{"compound": "Ba8Sr7Bi8In8VO48", "space_group": "P1", "method": "DFT (PBEsol)", "volume [Å³ per atom]": 14.8}
{"compound": "Ca2Sb2S5", "space_group": "P21/c, No. 14", "method": "r2SCAN + SOC", "undoped Seebeck coefficient (900 K) [μV/K]": -276}
{"compound": "AgTl2NaF8", "space_group": "I-4m2, No. 119", "method": "r2SCAN meta-GGA", "nearest neighbours (Tl–F) [Å]": 2.29, "nearest neighbours (Na–F) [Å]": 2.40, "nearest neighbours (Ag–F) [Å]": 2.46}
{"compound": "Zn2LaMg2", "space_group": "I4/mmm, No. 139", "system": "-3% isotropic strain within the (110) plane", "method": "HSE06 hybrid DFT", "lowest optical phonon at the zone centre (negative if imaginary) [cm⁻¹]": 93.46}
{"compound": "TiMnBi2O6", "space_group": "R3, No. 146", "method": "r2SCAN+U", "hole mass (in the ab plane) [m_e]": 2.9, "hole mass (along c) [m_e]": 4.7}
{"compound": "Zn2LaLiH8", "space_group": "P-3, No. 147", "method": "r2SCAN meta-GGA", "r2SCAN gap without the coupling [eV]": 2.95}
{"compound": "U2CrLi3S6", "space_group": "P-1, No. 2", "method": "r2SCAN meta-GGA", "electron density of states mass [m_e]": 6.5, "effective density of conduction states at 300 K [per cm³]": 4.1e+20, "distance to the next conduction band of its spin [eV]": 0.00, "distance to the conduction bottom of the other spin [eV]": 0.50, "hole mass [m_e]": 1.9, "hole density of states mass [m_e]": 1.7}
{"compound": "CuDy2CsS4", "space_group": "Cmcm, No. 63", "method": "r2SCAN meta-GGA", "remark": "4f levels left out", "calculated least direct gap [eV]": 1.27}